First-principles data

Calculations on Fe2PdCl6 (space group C2/c) with r²SCAN+U+rVV10 yield a volume of 23.8 Å³/atom.
With r2SCAN, we obtain for RaSnWO6 (space group P21/c) a magnetic moment of 0.00 Bohr magnetons per atom.
Calculations on SrPb4Se4S (space group Immm) with GAM (remark: doubtful) yield a me* of 0.39 m₀.
With r2SCAN, we obtain for Ca2AuGa12 (space group P4/mmm) an absorption cross section per unit volume of a small sphere in water from 400 to 700 nm of 9.3 μm²/μm³ and an absorption cross section per unit volume of a small sphere in water from 700 to 1350 nm of 4.1 μm²/μm³.
Calculations on Mo8Ru (space group I4/mmm) with r2SCAN yield an E_f of 0.07 eV per atom.
With r²SCAN+rVV10, we obtain for CuHg2GaSe4 (space group I-42m) (300 K) a frequency at which the normalised accumulated lattice thermal conductivity for 100 nm crystallites reaches 50% of 51 1/cm and a frequency at which the normalised accumulated lattice thermal conductivity for 100 nm crystallites reaches 90% of 97 1/cm.
Calculations on Nb6AlSn (space group Pm-3) with r2SCAN yield a reflectance at 450 nm of 56 %, a reflectance at 550 nm of 56 %, a reflectance at 633 nm of 58 % and a reflectance at 650 nm of 58 %.
Calculations on La2AlSn8 (space group P4/mmm) with r2SCAN yield an interband imaginary permittivity ε″ at 0.5 eV of 139, an interband imaginary permittivity ε″ at 0.75 eV of 65, an interband imaginary permittivity ε″ at 1 eV of 46, an interband imaginary permittivity ε″ at 1.25 eV of 41, an interband imaginary permittivity ε″ at 1.5 eV of 32 and an interband imaginary permittivity ε″ at 2 eV of 20.
With r2SCAN, we obtain for InAl3As4 (space group P-43m) a phonon-induced slope of Eg(T) at room temperature without thermal expansion of -0.40 meV/K, an explicit (electron-phonon) part of the zero-point shift of Eg of -67 meV and a constant-volume vibrational band-gap renormalisation at room temperature of -152 meV.
With r²SCAN with HSE06 band edges, we obtain for a P dopant on a Si site (P_Si) in high-pressure clinoenstatite (magnesium metasilicate) a trap level Et − Ev (+/0) of 4.73 eV and a trap depth Ec − Et (+/0) of 1.91 eV.
Calculations on TiV2Fe3 (space group P4/mmm) with r²SCAN + spin-orbit coupling yield a MAE per unit volume of -0.046 MJ/m³, an E_MAE of -0.0045 meV per magnetic atom and a spin magnetization of 0.30 T.
With r²SCAN+rVV10, we obtain for a (100)-oriented BaAl2Te4 surface (space group P4/nbm) a surface electron affinity χ from a semilocal functional of 3.76 eV and a surface semilocal ionization energy of 5.56 eV.